Calculated properties

crystal, symmetry, case, functional, result
scheelite-type BaWO4, I41/a, (001) surface, "band alignment (HSE06, as a correction to r2SCAN)", barrier for electrons from InP by HSE06 2.51 eV; barrier for holes from InP by HSE06 2.55 eV; limiting barrier from InP by HSE06 at the most stable face 2.51 eV
Al3 Co1(100) surface, P4_2/mnm, 6.2-Å-thick slab, r²SCAN, surface energy 2.05 J/m2
trigonal CaMg2Bi2(0001)/cubic PbS(111) stack, -, -, r2SCAN+rVV10, work of separation 0.86 J/m²; shortest distance across 2.47 Å
Fe2 Ti1 Zn1, P4/mmm, -, r²SCAN, states at the Fermi level 0.57 per eV per atom